Calculated properties

According to LDA, germanium carbide (P3m1) has a unit cell volume of 114.3 Å³ and a number of formula units Z of 5.